DFT results

compound, symmetry, theory, remark, result
VNbO₅, "P4/nmm, tetragonal", PET-OMat-S+D3(BJ) (machine-learned potential), -, unit cell volume (14 atoms) 193.7 Å³
NiAg₂Si, "I4/mmm, tetragonal", HSE06, -, unit cell volume (Z = 2) 116.7 Å³
cubic BaFeO₃, "Pm3̄m, cubic", PBEsol, -, conventional cell volume 58.78 Å³; number of formula units Z 1
Zr₅AgPb₃, "P6₃/mcm, hexagonal", r2SCAN, -, cell volume V (Z = 2) 404.1 Å³
CaGaGe, P63/mmc, r2SCAN, -, unit cell volume 265.6 Å³; number of atoms in the cell 12
Cr3IrN, Pm-3m, r2SCAN-L, doubtful, cell volume V (Z = 1) 55.27 Å³
InGaNSb, "P3m1, trigonal", PBEsol, -, unit-cell volume 85.67 Å³; number of atoms in the cell 4
Lu₂ScAlO₆, "I4/m, tetragonal", r2SCAN, -, cell volume (20 atoms) 219.2 Å³
LaRhCuGaSn, "P4/nmm, tetragonal", r2SCAN, -, unit cell volume 201.8 Å³; number of formula units Z 2
CaMgLa₂, "P4mm, tetragonal", r2SCAN, -, unit cell volume (4 atoms) 141.1 Å³
ZrNbO₄, "Pmc2₁, orthorhombic", MACE-MPA-0 (machine-learned potential), -, unit cell volume (Z = 2) 140.0 Å³
KSm2AsS2, P-3m1, r2SCAN+rVV10, -, unit-cell volume (Z = 1) 159.4 Å³
anhydrite (CaSO₄), "Cmcm, orthorhombic", r2SCAN, -, cell volume 304.5 Å³; number of formula units Z 4; volume per atom 12.69 Å³
alpha-MnS, Fm-3m, PBE, -, cell volume V (8 atoms) 135.1 Å³
ScNbNi₂Sn₂, "I4̄2d, tetragonal", r2SCAN+rVV10, -, cell volume V (24 atoms) 432.7 Å³
BaPd2Sn2, P-1, HSE06, doubtful, cell volume (Z = 1) 127.4 Å³; volume per atom 25.48 Å³